Calculated properties

[r2SCAN+U] Mn3Ti3Te2O16 in Cm: electron effective mass along [100] = 3.5 m_e, effective mass of electrons along the crystallographic b axis = 6.1 m_e, m_e* (⊥ ab) = 27 m_e
[r2SCAN] orthorhombic AgMg3Rh2 in Cmmm: 4d-projected local density of states at the Fermi level per eV per rhodium atom = 0.19, 4d-projected local density of states at the Fermi level per eV per silver atom = 0.012
[r2SCAN shifted to the HSE06 gap] Li2GdHoF8 in I-4: refractive index extrapolated to infinite wavelength = 1.46, optical dielectric constant = 2.14, n(589 nm) = 1.47, Δn (long-wavelength limit) = 0.012, birefringence (λ = 589 nm) = 0.012, Abbe no. = 130
[r2SCAN] K4(O2)6Cl in Im-3: magnetization = 0.040 T